Simulation summary

Cu8Ge (space group I4/mmm); PBEsol; unit-cell volume 210.6 Å³; number of atoms in the cell 18
TiCuO2 (space group Pmma, orthorhombic); r2SCAN+U; unit-cell volume 377.9 Å³; number of atoms in the cell 32; volume per atom 11.81 Å³
NbZr2N3 (space group P-3m1, trigonal); PBE; unit-cell volume (Z = 1) 69.93 Å³
SnZnN2 (space group R3m, rhombohedral); r2SCAN+rVV10; unit-cell volume (hexagonal axes) 162.5 Å³; number of atoms in the cell 12